First-principles data

PBEsol gives Pb2TiNbO6 (P4/mmm) (+2% biaxial strain in the (001) plane, other dimensions held) a DOS near E<sub>F</sub> (about ±0.2 eV) of 0.262 states/eV per atom, a strain energy per atom of 13.55 meV/atom and an average in-plane stress (tensile positive) of 8.086 GPa.
PBEsol predicts that Ca<sub>2</sub>CoZn<sub>2</sub> (Immm) (on the lattice of Ca2PdZn2) has a DOS near E<sub>F</sub> (about ±0.2 eV) of 0.799 states/eV per atom, a spin polarization near the Fermi level of -16.54 % and a maximum atom-resolved spin moment of 0.408 μ_B.
vdW-DF-cx gives Li2MgCd (Fm-3m) a DOS near E<sub>F</sub> (about ±0.2 eV) of 0.348 states/eV per atom and a ⟨v<sub>F</sub>⟩ of 9.927 10⁵ m/s.
HISS predicts that AuSi<sub>4</sub>Sb<sub>2</sub> (C2/m) (+1% biaxial strain in the (001) plane) has a DOS near E<sub>F</sub> (about ±0.2 eV) of 0.232 states/eV per atom, a strain energy per atom of 2.289 meV/atom and an average in-plane stress (tensile positive) of 1.633 GPa.